Calculated properties

Formula & Space group & Theory & High-frequency dielectric constant & Refractive index & Birefringence δ & Optical reflectivity at photon energies below E_g & Optical polarizability [Å³ per formula unit] \\
\hline
SrIn2SnO6 & R-3 & hybrid DFT (HSE06) & 3.28 & 1.81 & 0.212 & 0.083 & 16.0 \\